Simulation summary

Li2Nd2Ge3 [Cmcm] by r2SCAN meta-GGA → principal EFG component V_zz at the Li site -0.06 ×10²¹ V/m², Li quadrupolar asymmetry parameter η_Q 0.48, abs(C_Q) for Li 0.059 MHz, highest nuclear quadrupole resonance frequency of lithium 0.031 MHz
AgGeTeS [Cm] by r²SCAN+rVV10 → real part of the dielectric function at 633 nm 6.9, imaginary part of the dielectric constant at a wavelength of 633 nm 3.4